{"compound": "Sr8AgGa2", "space_group": "Cm", "method": "r2SCAN", "on-site magnetic moment m_Ga [μB]": -0.07}
{"compound": "V2Si2O7", "space_group": "P-1", "system": "temperature: 300", "method": "Boltzmann equation in PET-OMat, on a structure that the potential relaxed and DFT didn't", "remark": "without scattering by spins", "κ_ph,b (300 K, MLIP + BTE) [W/m·K]": 7.16, "κ_ph ∥ c (300 K, BTE, ML potential) [W/m·K]": 9.45}
{"compound": "rhombohedral strontium copper phosphide SrCu4P2", "space_group": "R-3m", "method": "r2SCAN", "reflectance (λ = 450 nm) [%]": 44, "reflectance (λ = 550 nm) [%]": 45, "reflectance (λ = 633 nm) [%]": 45, "reflectance (λ = 650 nm) [%]": 45}
{"compound": "tetragonal cerium scandium silicide CeScSi", "space_group": "I4/mmm", "method": "r2SCAN", "Ce 5d partial density of states at the Fermi level per eV per Ce atom": 0.72, "Ce 4f partial density of states at the Fermi level per eV per Ce atom": 1.23, "Sc 3d partial density of states at the Fermi level per eV per Sc atom": 0.84, "Si 3p partial density of states at the Fermi level per eV per Si atom": 0.097}
{"compound": "AgBi2S3Cl", "space_group": "P21/m", "method": "r2SCAN", "average atomic basin volume of silver from Bader analysis [Å3]": 18.3, "average atomic basin volume of bismuth from Bader analysis [Å3]": 22.5, "average atomic basin volume of sulfur from Bader analysis [Å3]": 24.9, "average atomic basin volume of chlorine from Bader analysis [Å3]": 27.5}
{"compound": "KAlH4", "space_group": "Pnma", "method": "r2SCAN", "bulk elastic modulus [GPa]": 13}
{"compound": "In3Ga3Al2Sb8", "space_group": "R3m", "method": "PET-OMAD-S (machine-learned potential)", "lowest optical phonon frequency at Γ (imaginary shown as negative) [cm^-1]": 20.37, "average lattice thermal conductivity at 300 K [W/m·K]": 7.785, "κ_L perpendicular to c at 300 K [W/m·K]": 8.944, "c-axis lattice thermal conductivity at 300 K [W/m·K]": 5.468, "direction-averaged lattice contribution to the thermal conductivity at 300 K with every element isotopically pure [W/m·K]": 7.849}
{"compound": "tetragonal cadmium beryllium sulfide CdBeS2", "space_group": "I-42d", "system": "beryllium monovacancy, in the growth regime where the defect forms most readily", "method": "r2SCAN with HSE06 band edges", "formation energy E_f of the defect with charge -2 for a Fermi level at the top of the valence band [eV]": 4.85}
{"compound": "orthorhombic Sr-Ca-Mg-Ag compound SrCaMg2Ag4", "space_group": "Pmm2", "system": "under biaxial strain of +2.4% in the (010) plane", "method": "r2SCAN", "a-axis length [Å]": 4.867, "lattice parameter b [Å]": 6.998, "cell length c [Å]": 5.911, "density [g cm⁻³]": 5.013, "mean nearest-neighbour distance [Å]": 2.912, "min. Ca–1NN distance [Å]": 3.202}
{"compound": "C20H24Cl2N8Ru", "space_group": "I4", "method": "r2SCAN+rVV10", "single-crystal elastic constant C16 [GPa]": -3.3}
{"compound": "cubic strontium cobalt tantalum oxide Sr2CoTaO6", "space_group": "Fm-3m", "system": "cobalt-on-tantalum antisite defect, in the growth regime where the defect forms most readily", "method": "r2SCAN with HSE06 band edges", "remark": "further charges may be stable", "formation energy E_f of the defect with charge 0 for a Fermi level at the top of the valence band [eV]": 2.42, "formation energy E_f of the defect with charge -1 for a Fermi level at the top of the valence band [eV]": 3.03, "formation energy E_f of the defect with charge -2 for a Fermi level at the top of the valence band [eV]": 5.15, "formation energy E_f of the defect with charge -3 for a Fermi level at the top of the valence band [eV]": 8.01}
{"compound": "EuZrSi3O9", "space_group": "P-6c2", "method": "r2SCAN", "principal component of the electric field gradient at the europium site [×10²¹ V/m²]": 14.5, "Eu-site field-gradient asymmetry parameter": 0.00, "modulus of the europium nuclear quadrupole coupling e²Qq/h [MHz]": 318, "highest Eu NQR frequency [MHz]": 95.3, "principal component of the electric field gradient at the zirconium site [×10²¹ V/m²]": 0.77, "Zr-site field-gradient asymmetry parameter": 0.00}
{"compound": "rhombohedral Co-Cd-In compound Co3Cd3In4", "space_group": "R-3m", "method": "r2SCAN", "E_f [eV atom⁻¹]": 0.2}
{"compound": "rhombohedral AlBiO3", "system": "nickel interstitial", "method": "the study of a defect (r2SCAN, against HSE06's band edges)", "mid-gap defect formation energy in the most favourable chemical-potential limit [eV]": 1.80, "energy to form the interstitial from its elemental reservoir at a mid-gap Fermi level [eV]": 1.61}
{"compound": "trigonal strontium magnesium nitride SrMg2N2", "space_group": "P-3m1", "method": "optB86b-vdW", "E_f [eV atom⁻¹]": -0.9}
{"compound": "orthorhombic lead cadmium tin telluride PbCdSnTe3", "space_group": "Imm2", "method": "MACE-MPA-0 (machine-learned potential)", "lowest optical phonon frequency at Γ (imaginary shown as negative) [cm^-1]": -31.31}